Calculated properties

| Compound | Space group | Case | Functional | Result | measured |
|---|---|---|---|---|---|
| LiAsSe2 | Cc | interstitial H (H_i) | r2SCAN with HSE06 band edges | ZPL position for electron capture by a center of charge 0 0.65 eV; relaxation energy E_rel (electron capture, initial charge 0) 0.36 eV; mean phonon energy E_ph for capture of an electron by the 0 charge state 57 meV; classical CC-diagram barrier to nonradiative electron trapping by a defect of charge 0 0.06 eV | - |
| SrSb2F12 | P-1 | electrons | r2SCAN with spin–orbit coupling | Seebeck coefficient α for a doping density of 1e+18/cm³ at room temperature -458 uV/K; Seebeck coefficient α for a doping density of 1e+19/cm³ at room temperature -264 uV/K; Seebeck coefficient α for a doping density of 1e+20/cm³ at room temperature -100 uV/K | - |
| Fm-3m Pb(111) on P63/mmc MoTe2(0001) | - | - | r2SCAN+rVV10 | minimum atom–atom distance between film and substrate 3.78 Å; interface dipole barrier -0.54 eV | - |
| AgPu2O8 | C2/m | - | r²SCAN | ΔE to next VB (same spin) 0.13 eV | - |
| BaSr2Mg2Ga2 | R-3m | - | r²SCAN | ⟨V_Bader⟩(Ba) 33.2 Å3; ⟨V_Bader⟩(Sr) 25.7 Å3; ⟨V_Bader⟩(Mg) 16.0 Å3; ⟨V_Bader⟩(Ga) 58.4 Å3 | - |
| cubic NbN(100) covered by IrO2(110) | - | - | r2SCAN+rVV10 | ideal work of separation 3.65 J m⁻²; minimum atom–atom distance between film and substrate 1.94 Å; ΔΦ (IrO2 relative to NbN) 2.79 eV | - |
| Ag7AuCd2Sb | Cm | - | r²SCAN | ⟨d⟩ from the Cd site to its 12 NNs 2.967 Å | - |
| MgLa2GeO6 | R-3 | at 10 GPa | PET-OMAD-S (machine-learned potential) | frequency of the lowest Γ-point optical mode (negative values denote imaginary frequencies) 104.5 cm-1 | - |
| LiAg2PS4 | I-42m | Li-on-Ag antisite defect (Li_Ag), in the growth that favours it most | r2SCAN with HSE06 band edges | ΔE_f(q = 0) with the Fermi energy at the VBM 0.01 eV | - |
| Cs2Ba2US6 | C2/m | - | r2SCAN+rVV10 | VBM-referenced center of mass of the occupied U 5f partial DOS -0.92 eV; occupation n_3p per S atom 4.9; VBM-referenced center of mass of the occupied S 3p partial DOS -1.26 eV | - |
| orthorhombic-I zirconia | Pbca | - | r²SCAN | mass density 5.77 g cm⁻³; signed distance to the hull of all other phases (positive above) 9 meV/atom; cohesive energy 7.52 eV/atom | ZrO2 (monoclinic, P21/c): density 5.65 g/cm³, cohesive energy 7.63 eV per atom (atomization enthalpy at 298 K, thermochemical cycle) |
| WNi4 | I4/m | - | r²SCAN | mean ε2 over 800–2500 nm (interband only, no Drude term) 44 | - |